Computed values

We ran DFT (r2SCAN) on AgMg5S6 (silver magnesium sulfide) (C2/m) and found that its interband ε2 (3 eV) is 0.19 and its interband ε2 (5 eV) is 1.8.
When ZnTi6N4 (zinc titanium nitride) (Cmcm) is calculated with DFT (r2SCAN), the interband ε2 (3 eV) is 12 and the interband ε2 (5 eV) is 7.4.
When the Zr-Pd-Al compound ZrPdAl5 (P4/mmm) is calculated with DFT (r2SCAN), the interband ε2 (3 eV) is 16 and the interband ε2 (5 eV) is 11.
We ran DFT (r2SCAN) on Pd5GaSi (palladium gallium silicide) (P4/mmm) and found that its interband ε2 (3 eV) is 10 and its interband ε2 (5 eV) is 5.1.
When La2Mg3In4 (Cmce) is calculated with DFT (r2SCAN), the interband ε2 (0.5 eV) is 70, the interband ε2 (0.75 eV) is 49, the interband ε2 (1 eV) is 45, the interband ε2 (1.25 eV) is 38, the interband ε2 (1.5 eV) is 31 and the interband ε2 (2 eV) is 21.
We ran DFT (r2SCAN) on Sc3PtC (scandium platinum carbide) (Pm-3m) and found that its interband ε2 (3 eV) is 16 and its interband ε2 (5 eV) is 7.5.
When the Co-Ir-Ga-Al compound CoIrGaAl (P4mm) is calculated with DFT (r2SCAN), the interband ε2 (3 eV) is 12 and the interband ε2 (5 eV) is 7.9.
When the Zr-Ni-Zn compound ZrNi6Zn6 (Immm) is calculated with DFT (r2SCAN), the interband ε2 (0.5 eV) is 116, the interband ε2 (0.75 eV) is 58, the interband ε2 (1 eV) is 51, the interband ε2 (1.25 eV) is 39, the interband ε2 (1.5 eV) is 34 and the interband ε2 (2 eV) is 17.
When the Mg-Pd-Ag compound Mg4PdAg2 (R-3m) is calculated with DFT (r2SCAN), the interband ε2 (3 eV) is 6.5 and the interband ε2 (5 eV) is 2.7.
We ran DFT (r2SCAN) on the Zr-Mo-Pd compound Zr4MoPd3 (P4/mmm) and found that its interband ε2 (0.5 eV) is 99, its interband ε2 (0.75 eV) is 49, its interband ε2 (1 eV) is 37, its interband ε2 (1.25 eV) is 28, its interband ε2 (1.5 eV) is 24 and its interband ε2 (2 eV) is 15.
We ran DFT (r2SCAN) on Y3AgAl2 (P4/mmm) and found that its interband ε2 (0.5 eV) is 30, its interband ε2 (0.75 eV) is 24, its interband ε2 (1 eV) is 26, its interband ε2 (1.25 eV) is 27, its interband ε2 (1.5 eV) is 28 and its interband ε2 (2 eV) is 25.
When Pd6CuSb (C2/m) is calculated with DFT (r2SCAN), the interband ε2 (3 eV) is 10 and the interband ε2 (5 eV) is 5.8.